Simulation summary

formula	symmetry	theory	remark	bulk modulus divided by modulus of rigidity	longitudinal wave speed c$_L$ [km s⁻¹]	shear-wave speed c$_s$ [km s⁻¹]	Debye-averaged speed of sound [km s⁻¹]	θ$_{Debye}$ [K]	amorphous limit of the lattice thermal conductivity [W/m-K]
Bi8Te9	R-3m	r2SCAN+rVV10	metallic, and in good metals electrons carry most of the heat	1.66	2.69	1.55	1.72	157	0.30
CaPd4P3	P4/mmm	DFT (r2SCAN)	metallic, and in good metals electrons carry most of the heat	2.94	5.25	2.54	2.86	336	0.90
VRh$_4$Ir intermetallic	Cmmm, no. 65	DFT (r2SCAN)	metallic, and in good metals electrons carry most of the heat	1.72	6.21	3.55	3.95	492	1.3
Cu$_2$SiSeS$_2$	Imm2, no. 44	DFT (r2SCAN)	-	2.26	5.40	2.85	3.18	358	0.88
C$_{12}$H$_{24}$INaO$_6$	R$\bar{3}$, no. 148	r2SCAN+rVV10	-	1.80	4.03	2.28	2.54	362	1.1
Bi$_2$AgS$_3$F	P2$_1$/m, no. 11	DFT (r2SCAN)	-	3.39	2.90	1.33	1.50	160	0.40
C$_9$H$_{14}$O$_2$	P2$_1$, no. 4	r2SCAN+rVV10	-	1.56	4.00	2.35	2.61	389	1.2
EuPtCd intermetallic	Pnma, no. 62	DFT (r2SCAN)	metallic, and in good metals electrons carry most of the heat	2.72	3.21	1.59	1.79	187	0.44
calcium vanadium oxide (Ca$_3$V$_5$O$_{12}$)	C2/c, no. 15	r2SCAN+U	-	2.15	7.43	3.98	4.44	578	1.6
lanthanum magnesium molybdenum oxide (La$_2$MgMoO$_6$)	P2$_1$/c, no. 14	r2SCAN+U	-	2.17	6.24	3.34	3.73	475	1.3
Au3Sn2Bi2	C2/m	r2SCAN+rVV10	metallic, and in good metals electrons carry most of the heat	3.64	2.87	1.29	1.45	147	0.35
barium calcium palladium arsenide (BaCaPd$_2$As$_2$)	P$\bar{3}$m1, no. 164	DFT (r2SCAN)	metallic, and in good metals electrons carry most of the heat	2.40	4.17	2.16	2.42	250	0.57
thallium cadmium tin sulfide (Tl$_2$CdSnS$_4$)	I$\bar{4}$2m, no. 121	r2SCAN+rVV10	-	2.29	2.94	1.55	1.73	175	0.39
molybdenum chromium platinum nitride (MoCr$_2$PtN)	P4/mmm, no. 123	DFT (r2SCAN)	metallic, and in good metals electrons carry most of the heat	1.91	5.88	3.27	3.64	465	1.3
Rb$_3$PO$_4$	Pnma, no. 62	DFT (r2SCAN)	-	2.16	4.00	2.14	2.39	266	0.65
LaWMoSi2C	Pmmm	DFT (r2SCAN)	metallic, and in good metals electrons carry most of the heat	1.56	6.37	3.75	4.15	487	1.2